Simulation summary

Formula	Symmetry	Method	Remark	Result
Mg$_4$Mn$_3$S$_6$Se	R3m, No. 160	r²SCAN	-	unit cell volume (hexagonal axes, 42 atoms) 963.7 Å³
GaN	P-6m2, No. 187	GFN1-xTB (tight binding)	-	unit cell volume (Z = 1) 23.32 Å³
Ba$_2$PI	R-3m, No. 166	r2SCAN+rVV10	-	unit cell volume (hexagonal axes, Z = 3) 478.8 Å³
In$_2$SbAsS$_6$	Pmn2$_1$, No. 31	r²SCAN	-	unit cell volume (Z = 2) 492.6 Å³
Sc2CdS4	Fd-3m	PBEsol	-	unit cell volume (Z = 8) 1218 Å³
Nb$_4$Cu	C2/m, No. 12	PBEsol	-	unit cell volume (Z = 2) 164.6 Å³
ZnBr$_2$	I4$_1$/acd, No. 142	PBE	it relaxed far from the starting structure	unit cell volume (Z = 32) 3505 Å³
In$_8$P$_5$As$_2$Sb	R3m, No. 160	PET-OMat-S (machine-learned potential)	-	unit cell volume (hexagonal axes) 1363 Å³; number of formula units Z 3; volume per atom 28.40 Å³
NaBe$_2$F$_5$	Cm, No. 8	r2SCAN+rVV10	-	unit cell volume (16 atoms) 181.6 Å³
CF$_4$	C2/c, No. 15	PET-OMAD-S+D3(BJ) (machine-learned potential)	-	unit cell volume 295.2 Å³; number of formula units Z 4
PtAgO$_2$	C2/m, No. 12	MACE-MPA-0 (machine-learned potential)	-	unit cell volume 219.6 Å³; number of atoms in the cell 16; volume per atom 13.72 Å³
PBr3Cl14	R3	r2SCAN+D3	-	unit cell volume (hexagonal axes, 54 atoms) 1515 Å³